Computed values

SSeSr₂ (R-3m) by r²SCAN → frequency of the lowest Γ-point optical mode (negative values denote imaginary frequencies) 102.2 cm^-1, lattice thermal conductivity (κxx + κyy + κzz)/3 at 300 K 7.184 W/(m·K), lattice thermal conductivity κ⊥ (normal to c) at 300 K 7.129 W/(m·K), lattice thermal conductivity κL along c at 300 K 7.296 W/(m·K), directionally averaged lattice thermal conductivity at 300 K without isotope scattering 7.340 W/(m·K)
Ca3Tl3SeS2Cl3 (Cm), -1% uniaxial strain along [100] by rVV10 → frequency of the lowest Γ-point optical mode (negative values denote imaginary frequencies) 41.36 cm^-1
Nb₂O₅ (C2/m), under uniaxial strain of +1.6% in the [100] direction, other dimensions fixed by SOGGA11 (remark: doubtful: it relaxed to a cell whose proportions differ from the given one's by over 8%) → frequency of the lowest Γ-point optical mode (negative values denote imaginary frequencies) 54.45 cm^-1, mean electronic dielectric constant ε∞ 3.954, polarization-averaged long-wavelength refractive index 1.988 [observed: unstrained Nb2O5 (B, C2/c): refractive index = 2.64 (at 632.8 nm)]
AsRhTi (P-62m) by HSE06 → frequency of the lowest Γ-point optical mode (negative values denote imaginary frequencies) -79.61 cm^-1
NTa₂Ti (P4/nmm) by HSE06 → frequency of the lowest Γ-point optical mode (negative values denote imaginary frequencies) 74.07 cm^-1
CoInSi (P2₁/m), (010) biaxial strain, ε = +3% by r²SCAN → frequency of the lowest Γ-point optical mode (negative values denote imaginary frequencies) 102.8 cm^-1
Ca6PtAg (Amm2) by rev-vdW-DF2 → frequency of the lowest Γ-point optical mode (negative values denote imaginary frequencies) 54.45 cm^-1
NbTi₃ (I4/mmm) by PET-OMAD-S (machine-learned potential) (remark: doubtful: it relaxed to a cell whose proportions differ from the given one's by over 8%) → frequency of the lowest Γ-point optical mode (negative values denote imaginary frequencies) 98.96 cm^-1